Simulation summary

We ran DFT (r2SCAN) on orthorhombic TaCoRuRh intermetallic [Pmmm] and found that its log moment slope with log volume is 2.42 and its hydrostatic bulk modulus is 247 GPa.